When orthorhombic MnTmEuC2 (Pnma) is calculated with PBE+U, the conventional cell volume is 326.0 Å³ and the number of formula units Z is 4. We ran HSE06 on hexagonal GaPt2Hf (P63/mmc) and found that its conventional cell volume (8 atoms) is 136.1 Å³. When monoclinic Ti2SSe3 (P21/m) is calculated with rVV10, the conventional cell volume is 265.7 Å³, the number of formula units Z is 2 and the volume per atom is 22.14 Å³. We ran vdW-DF3-opt2 on rhombohedral La2PCl2 (R-3m) and found that its conventional cell volume (hexagonal axes, Z = 3) is 426.0 Å³. When RhPSe (P213) is calculated with HISS, the conventional cell volume (12 atoms) is 192.9 Å³. We ran PBE on hexagonal Ni3Ir9C5 (P-62m) and found that its conventional cell volume is 197.0 Å³ and its number of atoms in the cell is 17. When tetragonal Ru2Si3 (P-4c2) is calculated with r2SCAN, the conventional cell volume (Z = 4) is 275.3 Å³ and the volume per atom is 13.76 Å³. We ran GFN1-xTB (tight binding) on hexagonal-diamond Ge and found that its conventional cell volume (4 atoms) is 97.41 Å³. We ran vdW-DF3-opt2 on trigonal AlBNSb (P3m1) and found that its conventional cell volume is 58.52 Å³ and its number of formula units Z is 1. When monoclinic La6SbAs2Se3 (C2/m) is calculated with r2SCAN+rVV10, the conventional cell volume is 712.3 Å³ and the number of atoms in the cell is 24. When rhombohedral ThOHI (R-3m) is calculated with rVV10, the conventional cell volume (hexagonal axes, 24 atoms) is 485.7 Å³. We ran MACE-MPA-0 (machine-learned potential) on rhombohedral ZrSi4N5 (R-3m) and found that its conventional cell volume (hexagonal axes) is 340.2 Å³ and its number of formula units Z is 3. We ran PBE on TlInSSe (P4/mmm) and found that its conventional cell volume is 102.2 Å³ and its number of atoms in the cell is 4. We ran r2SCAN+rVV10 on triclinic InCu5Se4 (P1) and found that its conventional cell volume is 393.4 Å³ and its number of formula units Z is 2. We ran MS2 on cubic GaCu4Sc (F-43m) and found that its conventional cell volume is 319.4 Å³ and its number of formula units Z is 4. When monoclinic Ni3NbSi2 (C2/m) is calculated with PET-OMat-S (machine-learned potential), the conventional cell volume (Z = 6) is 456.5 Å³.